First-principles data

zirconium mercury carbide Zr3Hg2C2 (space group R-3m, No. 166), (0001) facet; r²SCAN (remark: on (0001), next to Hg); dissociative chemisorption energy of H2O with fragments on neighbouring sites at the r²SCAN level 0.32 eV